Simulation summary

r²SCAN predicts that ZrAgBe (space group Cmcm) has a volume of the conventional unit cell (Z = 4) of 192.8 Å³.
r²SCAN gives B11 AgZr a conventional cell volume (4 atoms) of 80.00 Å³.
PBEsol predicts that CN2NbTi3 (space group Imm2) has a volume of the conventional unit cell (14 atoms) of 156.4 Å³.
PET-OMAD-S (machine-learned potential) predicts that TaN (tantalum mononitride) (space group P63/mmc) has a volume of the unit cell of 41.73 Å³ and a number of formula units Z of 2.
r2SCAN+U gives rock-salt cobalt monoxide (space group Fm-3m) a volume of the conventional unit cell of 77.36 Å³ and a number of formula units Z of 4.
MACE-MPA-0 (machine-learned potential) gives SrZnGe2O6 (space group R-3) a volume of the unit cell (hexagonal axes) of 410.4 Å³ and a number of formula units Z of 3.
r²SCAN gives AsCdSbSn (space group Cc) a unit cell volume of 504.7 Å³ and a number of atoms in the cell of 16.
r2SCAN+SOC predicts that AgCa8Zn3 (space group P422) has a conventional cell volume of 372.0 Å³ and a number of formula units Z of 1.
r²SCAN gives KC3H3O4N2·H2O (space group Pnnm) a unit cell volume of 670.7 Å³, a number of formula units Z of 4 and a volume per atom of 10.48 Å³.
HSE06 predicts that Cs2TeCl4Br2 (space group I4/mmm) has a unit cell volume of 651.0 Å³ and a number of atoms in the cell of 18.
r²SCAN predicts that As2KNa3Rb2 (space group Pn-3m) has a unit cell volume of 453.3 Å³ and a number of formula units Z of 2.
PBEsol predicts that LiI (lithium iodide) (space group Fm-3m) has a unit cell volume (8 atoms) of 205.6 Å³.
HSE06 predicts that Cl6K2S (space group Fm-3m) has a unit cell volume (36 atoms) of 957.7 Å³.
r2SCAN+U gives BaCuO2 (barium cuprate) (space group Cmcm) a conventional cell volume (16 atoms) of 288.2 Å³ and a volume per atom of 18.01 Å³.
WC predicts that ordered GaP0.5As0.5 (space group P3m1) has a cell volume of 87.05 Å³, a number of atoms in the cell of 4 and a volume per atom of 21.76 Å³.
HSE06 gives CaSr2InO (space group P4/mmm) a volume of the conventional unit cell of 133.6 Å³, a number of atoms in the cell of 5 and a volume per atom of 26.72 Å³.
r2SCAN+rVV10 predicts that Li3GaO3 (space group R-3) has a unit-cell volume (hexagonal axes, Z = 6) of 360.8 Å³.
r2SCAN+rVV10 gives Zn(NH3)CN2 (space group P21/c) a conventional cell volume (32 atoms) of 325.1 Å³.
r²SCAN predicts that As2Hf2SiTi3 (space group Cmcm) has a unit-cell volume of 532.5 Å³, a number of formula units Z of 4 and a volume per atom of 16.64 Å³.
AM05 gives OSb2Sr4 (space group I4mm) a volume of the conventional unit cell of 420.9 Å³ and a number of formula units Z of 2.
PBE predicts that BeCl4LiRb (space group Ama2) has a cell volume V (28 atoms) of 774.5 Å³.
PBEsol gives Mo3Nb2Ru3 (space group Cmmm) a volume of the unit cell of 242.7 Å³ and a number of atoms in the cell of 16.
PBEsol predicts that Mo2Nb (space group Fmmm) has a unit cell volume of 191.1 Å³ and a number of formula units Z of 4.
r2SCAN+rVV10 gives B2 TiPt (space group Pm-3m) a unit-cell volume of 31.44 Å³ and a number of atoms in the cell of 2.